Crystal; Symmetry; Method; net magnetization [T]; Fermi-level spin polarization [%]
Sc₂MnRu₅B₂; P4/mbm, no. 127; r2SCAN; 0.19; 10